First-principles data

Crystal  Space group  Theory  Remark  Spin moment of Mn [μB]
Mn3Ta2O8  I41/a  PBE+D3  D3 may have made this false  4.06
MnIrSn  F-43m  vdW-DF2  -  3.66